First-principles data

Compound, Space group, Case, Theory, Remark, Result
CsRbHgSn, Amm2, "neutral Cs vacancy, 32-atom cell", DFT-LDA, doubtful, total spin moment per cell 0.006 μB; maximum site-projected spin moment 0.002 μB
Sr3Bi2, "P-3m1, #164", "tin incorporated on the bismuth sublattice, 1 in 12", r2SCAN0, -, total spin moment per cell 1 μB; maximum site-projected spin moment 0.378 μB
Ni3Se4O10Cl2, "C2/m, #12", "neutral selenium antisite on the chlorine site, 38-atom cell", r²SCAN, not the ground state, total spin moment per cell 11 μB; maximum site-projected spin moment 1.677 μB
Ag2GaAlO4, "I-4, #82", "neutral silver-site vacancy (site 2 of 2), 32-atom cell", GGA-PBEsol, doubtful, total spin moment per cell 0.147 μB; maximum site-projected spin moment 0.025 μB
Sc7AlN8, "P2/m, #10", "neutral scandium-site vacancy (site 3 of 5), 32-atom cell", r²SCAN, "doubtful: the moment doesn't fit the electron count, so bands are partly filled on this k-mesh", total spin moment per cell 2.521 μB; maximum site-projected spin moment 0.378 μB
Cu2FeSiSe4, "Fmm2, #42", "aluminum incorporated on the silicon sublattice, 1 in 4", GGA-PBEsol, doubtful, total spin moment per cell 0.033 μB; maximum site-projected spin moment 3.123 μB
MgMnBi2S4Br2, C2/m, "neutral Br vacancy, 30-atom cell", r2SCAN+rVV10, "not the ground state; doubtful: the moment doesn't fit the electron count, so bands are partly filled on this k-mesh", total spin moment per cell 14.89 μB; maximum site-projected spin moment 4.488 μB
Sr4RuGaO8, "Cmmm, #65", "neutral strontium-site vacancy (site 2 of 2), 28-atom cell", PBE0-1/3, not the ground state, total spin moment per cell 4 μB
1T-HfS2, P-3m1, "Ru substituting for Hf, 1 in 9", r2SCAN+rVV10, -, total spin moment per cell 2 μB; maximum site-projected spin moment 1.306 μB
vacancy-ordered double perovskite Cs2ZrCl6, -, "neutral zirconium self-interstitial, 36-atom cell", optB88-vdW, "doubtful: the moment doesn't fit the electron count, so bands are partly filled on this k-mesh", total spin moment per cell 2.152 μB; maximum site-projected spin moment 1.390 μB
Ruddlesden-Popper Sr2TiO4, -, "cerium incorporated on the strontium sublattice, 1 in 10", GGA-PBEsol, doubtful, total spin moment per cell 0.875 μB; maximum site-projected spin moment 0.741 μB
LiLuNiGe, "F-43m, #216", "magnesium incorporated on the lithium sublattice, 1 in 8", SOGGA, doubtful, total spin moment per cell 0.340 μB; maximum site-projected spin moment 0.027 μB
La2Y3LuO9, P3m1, "neutral La vacancy (site 1 of 2), 45-atom cell", r2SCAN+D3(BJ), -, total spin moment per cell 3 μB; maximum site-projected spin moment 0.414 μB
ScZn2SbO6, "R3, #146", "neutral scandium-site vacancy, 40-atom cell", BLYP, -, total spin moment per cell 3 μB; maximum site-projected spin moment 0.230 μB
tetragonal HfO2, -, "rhenium incorporated on the hafnium sublattice, 1 in 16", DFT-LDA, -, total spin moment per cell 1 μB; maximum site-projected spin moment 0.462 μB
CsYSnCl6, "P312, #149", "selenium incorporated on the chlorine sublattice, 16.7% Se", r²SCAN, -, total spin moment per cell 1 μB; maximum site-projected spin moment 0.255 μB